Computed values

| crystal | space group | theory | remark | result |
|---|---|---|---|---|
| Au3In2Ag | C2/m, no. 12 | GGA-PBEsol | - | conventional cell volume (Z = 2) 227.9 Å³ |
| Pd4GeSi | P-6m2 | GGA-PBEsol | - | conventional cell volume 85.40 Å³; number of formula units Z 1 |
| CsTh2I5 | P-1, no. 2 | r2SCANh | - | conventional cell volume 724.2 Å³; number of formula units Z 2 |
| CrCo8 | I4/mmm, no. 139 | GGA-PBEsol | doubtful | conventional cell volume 185.7 Å³; number of formula units Z 2 |
| silica | C2/m, no. 12 | MACE-MPA-0+D3(BJ) (machine-learned potential) | - | conventional cell volume (Z = 6) 149.7 Å³ |
| K2PtIBr3 | Amm2, no. 38 | MACE-MPA-0+D3(BJ) (machine-learned potential) | - | conventional cell volume 497.4 Å³; number of formula units Z 2 |
| Ag2MgBr4 | Fd-3m, no. 227 | GGA-PBEsol | - | conventional cell volume (Z = 8) 1490 Å³; volume per atom 26.60 Å³ |
| HfTi3N4 | Pm-3m, no. 221 | PET-OMAD-S (machine-learned potential) | - | conventional cell volume (8 atoms) 79.22 Å³; volume per atom 9.903 Å³ |
| UAsN | P4/nmm | r²SCAN | - | conventional cell volume (Z = 2) 110.9 Å³ |
| Hf4Co7Ge6 | Im-3m | GGA-PBE | - | conventional cell volume 483.2 Å³; number of formula units Z 2 |
| MnFe2PdNi12 | R-3m, no. 166 | r²SCAN | - | conventional cell volume (hexagonal axes) 536.2 Å³; number of atoms in the cell 48; volume per atom 11.17 Å³ |
| CaSc2TiP4 | P2/m | MACE-MPA-0 (machine-learned potential) | - | conventional cell volume 152.3 Å³; number of formula units Z 1 |